strontium metagermanate [P-1, no. 2], As_{Ge}, Wyckoff position 2i (0.24, 0.2, 0.86) by r2SCAN with HSE06 band edges => spectral width of the emission at T = 300 K (h⁺ capture, initial q = -1) 0.73 eV